{"formula": "SrAu₂Sn₂", "sg": "I4/mmm", "xc": "r2SCAN", "ΔH_f [eV/atom]": -0.5}